Ti2InN MAX phase was studied in r²SCAN, where its mean linear thermal expansion (100 K) equals 4.5 ppm/K, its mean linear thermal expansion (200 K) equals 7.7 ppm/K, its mean linear thermal expansion (300 K) equals 9.1 ppm/K, its mean linear thermal expansion (400 K) equals 9.8 ppm/K, its mean linear thermal expansion (500 K) equals 10.2 ppm/K and its mean linear thermal expansion (700 K) equals 10.7 ppm/K. sodium metaborate (R-3c, no. 167) was studied in PBE0, where its calculated least direct gap equals 6.67 eV.